Computed values

Crystal & Symmetry & Functional & Result \\
\hline
NaAgPtBr6 & P-31c & r2SCAN+rVV10 & Ag 4d electron count per atom (filled states) 9.9; VBM-referenced center of mass of the occupied Ag 4d partial DOS -2.39 eV; Pt 5d electron count per atom (filled states) 8.3; VBM-referenced center of mass of the occupied Pt 5d partial DOS -3.51 eV; Br 4p electron count per atom (filled states) 5.4; VBM-referenced center of mass of the occupied Br 4p partial DOS -2.01 eV \\
Y3Sc3IrTe2 & P-62m & r2SCAN & Y 4d electron count per atom (filled states) 2.3; DOS-weighted average of E − E$_{F}$ over occupied Y 4d states -2.10 eV; Sc 3d electron count per atom (filled states) 1.8; DOS-weighted average of E − E$_{F}$ over occupied Sc 3d states -1.74 eV; Ir 5d electron count per atom (filled states) 8.0; DOS-weighted average of E − E$_{F}$ over occupied Ir 5d states -3.11 eV \\
Ga1 Ge3 La2 Pt4 & P-4m2, tetragonal & r2SCAN & La 5d electron count per atom (filled states) 2.1; DOS-weighted average of E − E$_{F}$ over occupied La 5d states -2.79 eV; La 4f electron count per atom (filled states) 0.2; DOS-weighted average of E − E$_{F}$ over occupied La 4f states -2.22 eV; Pt 5d electron count per atom (filled states) 8.9; DOS-weighted average of E − E$_{F}$ over occupied Pt 5d states -3.80 eV \\
Co1 H3 Sc1 & Cmcm, orthorhombic & r2SCAN & Sc 3d electron count per atom (filled states) 1.9; VBM-referenced center of mass of the occupied Sc 3d partial DOS -3.16 eV; Co 3d electron count per atom (filled states) 7.9; VBM-referenced center of mass of the occupied Co 3d partial DOS -1.87 eV; H 1s electron count per atom (filled states) 1.3; VBM-referenced center of mass of the occupied H 1s partial DOS -5.87 eV \\
Mg1 Ni1 Sb1 & Pnma, orthorhombic & r2SCAN & Ni 3d electron count per atom (filled states) 9.0; DOS-weighted average of E − E$_{F}$ over occupied Ni 3d states -1.82 eV; Sb 5s electron count per atom (filled states) 1.7; DOS-weighted average of E − E$_{F}$ over occupied Sb 5s states -10.11 eV; Sb 5p electron count per atom (filled states) 4.3; DOS-weighted average of E − E$_{F}$ over occupied Sb 5p states -3.64 eV \\
La1 Pd1 & Pnma, orthorhombic & r2SCAN & La 5d electron count per atom (filled states) 2.1; DOS-weighted average of E − E$_{F}$ over occupied La 5d states -2.11 eV; La 4f electron count per atom (filled states) 0.2; DOS-weighted average of E − E$_{F}$ over occupied La 4f states -2.29 eV; Pd 4d electron count per atom (filled states) 9.2; DOS-weighted average of E − E$_{F}$ over occupied Pd 4d states -3.35 eV \\
Sm2MnTiO6 & P21/c & r2SCAN+U & O 2p electron count per atom (filled states) 5.0; VBM-referenced center of mass of the occupied O 2p partial DOS -3.65 eV \\
YPt3B & P21/m & r2SCAN & Y 4d electron count per atom (filled states) 2.1; DOS-weighted average of E − E$_{F}$ over occupied Y 4d states -3.21 eV; Pt 5d electron count per atom (filled states) 8.9; DOS-weighted average of E − E$_{F}$ over occupied Pt 5d states -3.63 eV; B 2p electron count per atom (filled states) 2.4; DOS-weighted average of E − E$_{F}$ over occupied B 2p states -5.33 eV \\
BaNiCuAl5 & Imm2 & r2SCAN & Ba 5p electron count per atom (filled states) 5.9; DOS-weighted average of E − E$_{F}$ over occupied Ba 5p states -13.24 eV; Ni 3d electron count per atom (filled states) 8.9; DOS-weighted average of E − E$_{F}$ over occupied Ni 3d states -2.33 eV; Cu 3d electron count per atom (filled states) 9.7; DOS-weighted average of E − E$_{F}$ over occupied Cu 3d states -4.06 eV \\
Cs1 Ni1 Se3 U1 & Cmcm, orthorhombic & r2SCAN+rVV10 & Cs 5p electron count per atom (filled states) 6.0; DOS-weighted average of E − E$_{F}$ over occupied Cs 5p states -9.01 eV; Ni 3d electron count per atom (filled states) 8.8; DOS-weighted average of E − E$_{F}$ over occupied Ni 3d states -1.68 eV; U 6d electron count per atom (filled states) 2.6; U 5f electron count per atom (filled states) 3.0 \\
Nb1 Pd2 Rh2 & Cmcm, orthorhombic & r2SCAN & Nb 4d electron count per atom (filled states) 4.0; DOS-weighted average of E − E$_{F}$ over occupied Nb 4d states -3.14 eV; Rh 4d electron count per atom (filled states) 8.2; DOS-weighted average of E − E$_{F}$ over occupied Rh 4d states -2.88 eV; Pd 4d electron count per atom (filled states) 9.3; DOS-weighted average of E − E$_{F}$ over occupied Pd 4d states -3.03 eV \\
Ge2 K2 O6 Zr1 & C2/m, monoclinic & r2SCAN & Ge 4p electron count per atom (filled states) 1.3; VBM-referenced center of mass of the occupied Ge 4p partial DOS -4.03 eV; O 2p electron count per atom (filled states) 5.0; VBM-referenced center of mass of the occupied O 2p partial DOS -2.69 eV \\
Br1 Cs1 F8 H2 & C2/m, monoclinic & r2SCAN & F 2p electron count per atom (filled states) 5.5; VBM-referenced center of mass of the occupied F 2p partial DOS -2.83 eV \\
Ni2AuGa & P4/mmm & r2SCAN & Ga 4p electron count per atom (filled states) 2.4; DOS-weighted average of E − E$_{F}$ over occupied Ga 4p states -4.41 eV \\
Co1 Nb1 O6 Ta1 & P4$_{2}$nm, tetragonal & r2SCAN+U & Co 3d electron count per atom (filled states) 7.1; VBM-referenced center of mass of the occupied Co 3d partial DOS -2.35 eV; Ta 5d electron count per atom (filled states) 2.3; VBM-referenced center of mass of the occupied Ta 5d partial DOS -4.33 eV; Nb 4d electron count per atom (filled states) 2.4; VBM-referenced center of mass of the occupied Nb 4d partial DOS -4.34 eV \\
Ge1 Hf2 Sb1 & P6$_{3}$/mmc, hexagonal & r2SCAN & Hf 5d electron count per atom (filled states) 3.0; DOS-weighted average of E − E$_{F}$ over occupied Hf 5d states -2.66 eV; Ge 4s electron count per atom (filled states) 1.3; DOS-weighted average of E − E$_{F}$ over occupied Ge 4s states -9.10 eV; Ge 4p electron count per atom (filled states) 3.2; DOS-weighted average of E − E$_{F}$ over occupied Ge 4p states -2.87 eV \\
monoclinic FeNbO4 & P2/c & r2SCAN+U & Fe 3d electron count per atom (filled states) 5.6; VBM-referenced center of mass of the occupied Fe 3d partial DOS -5.74 eV; Nb 4d electron count per atom (filled states) 2.5; VBM-referenced center of mass of the occupied Nb 4d partial DOS -3.78 eV; O 2p electron count per atom (filled states) 5.0; VBM-referenced center of mass of the occupied O 2p partial DOS -2.57 eV \\
B2 Rh5 Ti2 Zn1 & P4/mbm, tetragonal & r2SCAN & Ti 3d electron count per atom (filled states) 2.7; DOS-weighted average of E − E$_{F}$ over occupied Ti 3d states -2.54 eV; Rh 4d electron count per atom (filled states) 8.3; DOS-weighted average of E − E$_{F}$ over occupied Rh 4d states -3.52 eV; Zn 3d electron count per atom (filled states) 10; DOS-weighted average of E − E$_{F}$ over occupied Zn 3d states -7.35 eV \\
Br8 Ce1 Rb1 Zn2 & R-3, rhombohedral & r2SCAN+U & Rb 4p electron count per atom (filled states) 6.0; VBM-referenced center of mass of the occupied Rb 4p partial DOS -9.99 eV; Ce 5d electron count per atom (filled states) 1.5; Ce 4f electron count per atom (filled states) 1.2; VBM-referenced center of mass of the occupied Ce 4f partial DOS -0.10 eV; Zn 3d electron count per atom (filled states) 10 \\
C15H15N3O5 & P-1 & r2SCAN+rVV10 & C 2p electron count per atom (filled states) 2.6; VBM-referenced center of mass of the occupied C 2p partial DOS -4.87 eV; H 1s electron count per atom (filled states) 0.6; VBM-referenced center of mass of the occupied H 1s partial DOS -5.61 eV; O 2p electron count per atom (filled states) 4.6; VBM-referenced center of mass of the occupied O 2p partial DOS -3.28 eV \\
Ba1 Ni1 S3 Sc1 & Cmcm, orthorhombic & r2SCAN & Ba 5p electron count per atom (filled states) 6.0; DOS-weighted average of E − E$_{F}$ over occupied Ba 5p states -13.48 eV; Ni 3d electron count per atom (filled states) 8.7; DOS-weighted average of E − E$_{F}$ over occupied Ni 3d states -2.04 eV; Sc 3d electron count per atom (filled states) 1.7; S 3p electron count per atom (filled states) 5.0 \\
Hg1 P1 Sb1 Sn3 & P2$_{1}$/m, monoclinic & r2SCAN+rVV10 & Hg 5d electron count per atom (filled states) 9.9; DOS-weighted average of E − E$_{F}$ over occupied Hg 5d states -7.41 eV; Sn 5s electron count per atom (filled states) 1.7; DOS-weighted average of E − E$_{F}$ over occupied Sn 5s states -6.66 eV; Sn 5p electron count per atom (filled states) 2.3; DOS-weighted average of E − E$_{F}$ over occupied Sn 5p states -3.69 eV \\
Mo2 Nd1 O9 Sb1 & C2/c, monoclinic & r2SCAN & Sb 5p electron count per atom (filled states) 1.5; VBM-referenced center of mass of the occupied Sb 5p partial DOS -3.11 eV; O 2p electron count per atom (filled states) 4.8; VBM-referenced center of mass of the occupied O 2p partial DOS -2.55 eV \\
SrZrGe2O7 & C2 & r2SCAN & Zr 4d electron count per atom (filled states) 1.7; VBM-referenced center of mass of the occupied Zr 4d partial DOS -2.84 eV; Ge 4s electron count per atom (filled states) 0.5; VBM-referenced center of mass of the occupied Ge 4s partial DOS -6.79 eV; Ge 4p electron count per atom (filled states) 1.0; VBM-referenced center of mass of the occupied Ge 4p partial DOS -3.70 eV \\
Bi1 P1 Sc4 Se2 & P2/m, monoclinic & r2SCAN & Sc 3d electron count per atom (filled states) 1.9; DOS-weighted average of E − E$_{F}$ over occupied Sc 3d states -2.95 eV; Bi 6s electron count per atom (filled states) 1.6; DOS-weighted average of E − E$_{F}$ over occupied Bi 6s states -11.57 eV; Bi 6p electron count per atom (filled states) 3.9; DOS-weighted average of E − E$_{F}$ over occupied Bi 6p states -2.88 eV \\
Np3 O10 Rb4 & I4/mmm, tetragonal & r2SCAN+U & O 2p electron count per atom (filled states) 4.7; DOS-weighted average of E − E$_{F}$ over occupied O 2p states -3.66 eV \\
Li4 Mn1 Np3 Se8 & R-3m, rhombohedral & r2SCAN & Mn 3d electron count per atom (filled states) 5.3; DOS-weighted average of E − E$_{F}$ over occupied Mn 3d states -3.23 eV; Np 6d electron count per atom (filled states) 2.1; Np 5f electron count per atom (filled states) 4.1; DOS-weighted average of E − E$_{F}$ over occupied Np 5f states -0.86 eV; Se 4p electron count per atom (filled states) 4.7 \\
LiNbAs2O7 & P1 & r2SCAN & Nb 4d electron count per atom (filled states) 2.6; VBM-referenced center of mass of the occupied Nb 4d partial DOS -3.69 eV; As 4s electron count per atom (filled states) 0.9; VBM-referenced center of mass of the occupied As 4s partial DOS -7.16 eV; As 4p electron count per atom (filled states) 1.4; VBM-referenced center of mass of the occupied As 4p partial DOS -4.36 eV \\
Al3 Hf2 Ta2 & P6/mmm, hexagonal & r2SCAN & Hf 5d electron count per atom (filled states) 3.0; DOS-weighted average of E − E$_{F}$ over occupied Hf 5d states -2.09 eV; Ta 5d electron count per atom (filled states) 4.1; DOS-weighted average of E − E$_{F}$ over occupied Ta 5d states -2.17 eV; Al 3p electron count per atom (filled states) 2.4; DOS-weighted average of E − E$_{F}$ over occupied Al 3p states -3.71 eV \\
Ag13 Pd2 & P-1, triclinic & r2SCAN & Pd 4d electron count per atom (filled states) 9.6; DOS-weighted average of E − E$_{F}$ over occupied Pd 4d states -2.16 eV; Ag 4d electron count per atom (filled states) 9.9; DOS-weighted average of E − E$_{F}$ over occupied Ag 4d states -4.71 eV \\
CaBi2ScO6 & R3 & r2SCAN & Bi 6s electron count per atom (filled states) 1.6; VBM-referenced center of mass of the occupied Bi 6s partial DOS -8.72 eV; Bi 6p electron count per atom (filled states) 1.3; VBM-referenced center of mass of the occupied Bi 6p partial DOS -4.23 eV; Sc 3d electron count per atom (filled states) 1.2; VBM-referenced center of mass of the occupied Sc 3d partial DOS -3.17 eV \\
C$_{48}$H$_{26}$S$_{2}$ & C2, monoclinic & r2SCAN+rVV10 & C 2p electron count per atom (filled states) 3.1; H 1s electron count per atom (filled states) 0.7; VBM-referenced center of mass of the occupied H 1s partial DOS -6.34 eV; S 3p electron count per atom (filled states) 3.8; VBM-referenced center of mass of the occupied S 3p partial DOS -4.07 eV \\